Simulation summary

crystal & space group & method & remark & total spin moment [μB per formula unit] \\
\hline
Cs2HgNiBr6 & P-6m2 & r²SCAN & - & 0.00 \\
ZrCoSi & Pnma & r²SCAN & the magnetic order is undecided & 0.8 \\
LaPtAl & Pnma & r²SCAN & - & 0.00 \\
ZnIBr & P3m1 & r2SCAN+rVV10 & - & 0.00 \\
Sc$_{2}$TiAl & Cmcm & r²SCAN & the magnetic order is undecided & 0.00 \\
KCaF$_{3}$ & R$\bar{3}$c & r²SCAN & - & 0.00 \\
AgYTe$_{2}$ & P$\bar{4}$2$_{1}$m & PBE & - & 0.00 \\
Y$_{3}$ZnC$_{3}$ & Pmma & r2SCAN+D4 & - & 0.00 \\
Mn$_{2}$Sn & P6$_{3}$/mmc & r²SCAN & - & 0.00 \\
C14 Laves phase ThTc$_{2}$ & - & r²SCAN & - & 0.00 \\
CsCl-type MgTb & - & LDA (VWN) & other calculations of this phase find no net moment & 6.10 \\
Tm$_{2}$MgTiO$_{6}$ & P2$_{1}$/c & r2SCAN+rVV10 & 4f moments left out & 0.00 \\